DFT results

At the LDA (VWN) level, LuIrAl in No. 189 shows a calculated band gap of 0.00 eV.
At the HSE06+SOC level, Sn3S4 in No. 12 shows a σ/τ (undoped, best-conducting axis, 600 K) of 0.0070 ×10¹⁸ per Ω m s, a σ/τ (undoped, best-conducting axis, 900 K) of 0.13 ×10¹⁸ per Ω m s, an undoped σ/τ along the second-best conducting axis at 600 K of 0.0024 ×10¹⁸ per Ω m s, an undoped σ/τ along the second-best conducting axis at 900 K of 0.055 ×10¹⁸ per Ω m s, an intrinsic conductivity per relaxation time σ/τ at 600 K along the least conductive axis of 0.00099 ×10¹⁸ per Ω m s and an intrinsic conductivity per relaxation time σ/τ at 900 K along the least conductive axis of 0.027 ×10¹⁸ per Ω m s.
At the r²SCAN level, Sr2EuSbO6 in No. 148 shows a hole effective mass in the ab plane of 3.2 m0 and a hole effective mass along c of 3.9 m0.
At the vdW-DF-cx level, a Pt(Bi) center in rhombohedral perovskite BiAlO3 (1 in 8) shows a net magnetic moment of the simulation cell (spin only) of 1 μ_B and a largest single-site spin moment (m_max) of 0.572 μ_B.
At the r²SCAN+SOC level, CuInSeS in No. 24 (remark: The undoped crystal's own electrons and holes change the coefficient by 10 μV/K or more up to 10¹⁸ per cm³ at 300 K, up to 10¹⁹ at 600 K and up to 10²⁰ at 900 K, and the second set's often at heavier doping and lower temperature too. Those values, of which some even have their sign reversed, hang on the gap, and on giving electrons and holes the same relaxation time. r2SCAN usually makes a gap too narrow. HSE06 gives these bands a gap of 0.97 eV) shows a relaxation-time-normalized electrical conductivity of the undoped crystal parallel to the c axis at 300 K of 0.036 ×10¹⁸ per Ω m s, a relaxation-time-normalized electrical conductivity of the undoped crystal parallel to the c axis at 600 K of 0.56 ×10¹⁸ per Ω m s and a relaxation-time-normalized electrical conductivity of the undoped crystal parallel to the c axis at 900 K of 1.6 ×10¹⁸ per Ω m s.
When BiVO4 (phase not stated) is measured, the refractive index is 2.45 (at 670 nm, mean index). According to HSE06+BSE, tetragonal zircon bismuth vanadate has a binding energy E_bind of the lowest momentum-direct exciton of 0.470 eV, an energy of the first bright exciton of 3.276 eV and a refractive index n at 589 nm with electron-hole interaction of 2.468.
At the r²SCAN+SOC level, CoNiPt2 in No. 47 shows a Co orbital moment for magnetization along the b axis of 0.094 μ_B and a μ_orb of Pt (spins ∥ a) of 0.083 μ_B.
According to r²SCAN, MoMnIrGe in No. 216 has an interband part of Im ε(ω) at a photon energy of 3 eV of 24 and an interband part of Im ε(ω) at a photon energy of 5 eV of 12.
According to r²SCAN, La2Ir4AuAs3 in No. 115 has a position of the reflectivity dip of 670 nm and a R at the reflectance dip of 46 %.
At the r²SCAN+rVV10 level, Y6Ge2AsSe3 in No. 12 shows an interband part of Im ε(ω) at a photon energy of 3 eV of 8.1 and an interband part of Im ε(ω) at a photon energy of 5 eV of 7.7.
At the r²SCAN with HSE06 band edges level, O on S's site in YPS4 in I41/acd (site 32g at 0.07 0.0 0.84, in the growth that favours it most) (remark: further charges may be stable) shows a defect formation energy of the 0 charge state for E_F at the valence band edge of 0.61 eV.
At the r²SCAN+rVV10 level, Y2TaS5 in No. 62 (remark: the magnetic order is undecided) shows a net magnetic moment μ of 0.12 Bohr magnetons per atom.